First-principles data

## VCr₅Sn₂ in P4̄m2
MACE-MPA-0 (machine-learned potential) results
remark: without LO-TO splitting
top zone-centre optical mode: 220 cm-1

## C₅H₄CoNO₃P in P2₁/c
r2SCAN+rVV10 results
remark: without LO-TO splitting
top zone-centre optical mode: 3250 cm-1